First-principles data

r²SCAN gives Pb4Zr3TiO12 (P1, #1) a largest Pockels coefficient of 19.6 pm/V, a largest n3r of 272 pm/V and a largest n3r over the permittivity along the field of 5.69 pm/V.
r²SCAN gives Lu3Au3Sb4 (I-43d, #220) a density of 11.34 g/cm³, an energy above competing phases of -11 meV/atom and a cohesive energy of 4.13 eV/atom.
r²SCAN gives In3GeO6 (Cmc21, #36) a bulk modulus of 143 GPa.
HSE06 predicts that a C-on-N substitution (site 4 of 4) in Hf5TiN6 (P2/m, #10) (1 of 12 replaced) has a density of states within about 0.4 eV of the Fermi level of 0.272 states/eV per atom.
SG4 gives the (100) facet of TiNb4 (C2/m, #12) (13.4 Å slab) a density of states within about 0.2 eV of the Fermi level of 1.397 states/eV per atom.
r²SCAN gives RbIF8 (P4/nmm, #129) a volume of 14 Å³/atom.
r²SCAN gives LaTaIr (P4/nmm, #129) a colour CIELAB (L*) of 74, a colour CIELAB (a*) of -1, a colour CIELAB (b*) of 3 and a colour CIELAB (C*) of 3.
r²SCAN predicts that Cs3Na2CuF9 (P-3m1) has a volume of 17 Å³/atom.
r²SCAN+rVV10 predicts that Au2O(SeO3)2 (Pba2, #32) has a shear modulus of 17 GPa and a Young's modulus of 46 GPa.
r²SCAN gives Ti3Ta3Sb2 (R32) a resistivity times mean free path along worst axis of 12.3 ×10⁻¹⁶ Ω m².
rev-vdW-DF2 gives HfSSe (C2/m, #12) a hole mass (harmonic mean over directions) of 0.269 m_e.
PBEsol gives MgZn2P2 (P-3m1, #164) a bulk modulus of 79 GPa.
r²SCAN+rVV10 predicts that Ag(AsF6)2 (P-1) has a nearest neighbours (As–F) of 1.69 Å and a nearest neighbours (Ag–F) of 2.11 Å.
DD-RSH-CAM predicts that CsLi2As (Pmmn, #59) (in the unit cell of CsLi2Sb) has a calculated band gap of 1.3 eV.
r²SCAN+U predicts that Sr4NiCoFe2O12 (Cm, #8) has a mean Bader basin volume (Sr) of 14.9 Å³, a mean Bader basin volume (Ni) of 7.2 Å³, a mean Bader basin volume (Co) of 6.8 Å³, a mean Bader basin volume (Fe) of 6.5 Å³ and a mean Bader basin volume (O) of 11.6 Å³.
HISS predicts that the (100) facet of GeTe (P4/m, #83) (11.1 Å slab) has a surface electron affinity of 4.1 eV. As measured, GeTe (R3m) has a surface electron affinity of 4.2 eV (2e+20 carriers per cm³, from Al-Al2O3-GeTe junction, tunnelling).
HSE06 gives the Al 2p3/2 core level of Al3BN4 (Cm) a binding energy from the valence band top of 70.87 eV.
HSE06 gives Lu2(SO4)3 (R-3c) a calculated band gap of 7.8 eV.
r²SCAN gives Ti3Se4 (P63/m, #176) an elastic constant (C11) of 99.5 GPa, an elastic constant (C12) of 32.6 GPa, an elastic constant (C13) of 33.6 GPa, an elastic constant (C33) of 110 GPa and an elastic constant (C44) of 53.9 GPa.
HSE06 predicts that K2CaCdSb2 (P-4m2) (-1.2% uniaxial strain along [100]) (remark: without LO-TO splitting) has a highest zone-center phonon of 210 cm-1.
r²SCAN predicts that Tl4PuO5 (I4/m, #87) has a formation energy of -1.5 eV/atom.
r²SCAN+SOC predicts that VCr4Ga (C2/m, #12) has an orbital moments (spins along b, V) of -0.021 μB.
r²SCAN+rVV10 predicts that HfGeTe3 (Pnma, #62) has a volume of 32 Å³/atom.
r²SCAN+rVV10 predicts that Pd(AsF6)2 (P-1, #2) has a formation energy of -2.1 eV/atom.